formula	symmetry	method	result
AuAg	R-3m	DFT-LDA	unit cell volume (hexagonal axes, Z = 3) 98.09 Å³
GdCoSi3	I4mm	r2SCAN meta-GGA	unit cell volume (10 atoms) 156.2 Å³